Gd2V2O2Se3 in C2/m, neutral vacancy on the vanadium sublattice, in the vanadium-rich limit / DFT-r2SCAN / energy of formation: 1.6 eV
TaMo2B2 in P4/mbm, neutral vacancy on the molybdenum sublattice, in the molybdenum-rich limit / DFT-r2SCAN / energy of formation: 2.5 eV
LaFeAl11 in P-1, neutral vacancy on the aluminum sublattice (next to 8 Al and 2 Fe), pure-element reservoirs, 26-atom supercell / DFT-HSE06 (remark: doubtful: it includes the strain energy of another functional's geometry) / energy of formation: 0.6 eV
ordered PbS0.75Se0.25 in R-3m, neutral vacancy on the sulfur sublattice (site 2 of 2), pure-element reservoirs, 32-atom supercell / r²SCAN+rVV10 / energy of formation: 2.7 eV
rutile MgF2 in P42/mnm, neutral F vacancy, F-rich / DFT-r2SCAN / energy of formation: 7.3 eV
YCoAl5 in P4/mmm, neutral vacancy on the yttrium sublattice, pure-element reservoirs, 28-atom supercell / DFT-PBEsol / energy of formation: 3.0 eV
V4P3 in Cmcm, neutral vacancy on the phosphorus sublattice, P-rich growth conditions, 4c site at fractional coordinates (0, 0.7, 0.25) / DFT-r2SCAN / energy of formation: 2.9 eV
Pd5Ga3 in Pbam, neutral vacancy on the gallium sublattice, Wyck. 4h, x/a = 0.15, y/b = 0.85, z/c = 0.5, Ga-rich chemical potentials / DFT-r2SCAN / energy of formation: 1.5 eV
Mg3Cd4ZnO8 in Pmm2, neutral vacancy on the oxygen sublattice (next to 1 Cd and 5 Mg), pure-element reservoirs, 32-atom supercell / MACE-MPA-0+D3(BJ) (machine-learned potential) / energy of formation: 5.4 eV
ZnInGaO4 in R3m, neutral vacancy on the gallium sublattice, in the gallium-rich limit / DFT-r2SCAN / energy of formation: 9.2 eV
MgAg6Al in P4/mmm, neutral Ag vacancy (site 1 of 2), 32-atom cell, from the pure elements / DFT-HSE06 (remark: doubtful: it includes the strain energy of another functional's geometry) / energy of formation: 0.8 eV
PdNi3Ga3Al in R3, neutral carbon in an interstitial position, pure-element reservoirs, 32-atom supercell / MS1 (remark: doubtful: it includes the strain energy of another functional's geometry) / energy of formation: 3.3 eV
ZrAsTe in Immm, neutral vacancy on the tellurium sublattice, in the tellurium-rich limit / r²SCAN+rVV10 / energy of formation: 2.6 eV
Ca2Pt4NiGe3 in P-4m2, neutral vacancy on the calcium sublattice, pure-element reservoirs, 30-atom supercell / DFT-PBEsol / energy of formation: 3.5 eV
D022 TaAl3 in I4/mmm, neutral Ta vacancy, Ta-rich / DFT-r2SCAN / energy of formation: 2.1 eV
Zn2Co3O8 in P6_3mc, neutral vacancy on the oxygen sublattice, in the oxygen-rich limit / r²SCAN+U / energy of formation: 1.8 eV